Calculations on HfHgGa$_2$ intermetallic in P4/mmm, #123 with DFT (r2SCAN) yield a unit cell volume of 72.35 Å³ and a number of atoms in the cell of 4.

With rev-vdW-DF2, we obtain for CaSi2 in I4/mmm a unit cell volume of 138.0 Å³ and a number of formula units Z of 2.

Calculations on Ga$_4$Sb$_3$As in Cm, #8 with MACE-MPA-0 (machine-learned potential) yield a unit cell volume of 452.3 Å³ and a number of atoms in the cell of 16.

With DFT (PBEsol), we obtain for HfTa$_3$Zn$_8$ intermetallic in P3m1, #156 a unit cell volume (12 atoms) of 176.7 Å³.